DFT results

Ba2Pd6ZnSn (space group C2/m)
functional: r2SCAN
N(EF): 0.29 per eV per atom

Sc5As3 (space group Pnma)
functional: r2SCAN
N(EF): 0.71 per eV per atom

CaMgAu5 (space group I-4m2)
functional: r2SCAN
N(EF): 0.32 per eV per atom

ScMgAg4 (space group C2/m)
functional: r2SCAN
N(EF): 0.45 per eV per atom

Yb3TlN (space group Pm-3m)
functional: r2SCAN
N(EF): 2.39 per eV per atom

CaYRu4 (space group F-43m)
functional: r2SCAN
N(EF): 0.92 per eV per atom

BaSr3Au (space group Pm-3m)
functional: r2SCAN
N(EF): 0.79 per eV per atom

Ni6RuPt (space group P4/mmm)
functional: r2SCAN
N(EF): 1.04 per eV per atom

BaMg2InGa (space group I4mm)
functional: r2SCAN
N(EF): 0.42 per eV per atom

LaNb2Ga4 (space group I4/mmm)
functional: r2SCAN
N(EF): 0.58 per eV per atom

K2Ce2InS6 (space group C2/m)
functional: r2SCAN+rVV10
N(EF): 0.94 per eV per atom

Y3AgGa (space group Cmcm)
functional: r2SCAN
N(EF): 0.63 per eV per atom

SrZnBi2 (space group I4/mmm)
functional: r2SCAN+rVV10
N(EF): 0.16 per eV per atom

La2AlSb4 (space group P-4m2)
functional: r2SCAN+rVV10
N(EF): 0.26 per eV per atom

W2CrMn3 (space group R-3m)
functional: r2SCAN
N(EF): 0.82 per eV per atom

NiPt (space group P-6m2)
functional: r2SCAN
N(EF): 1.10 per eV per atom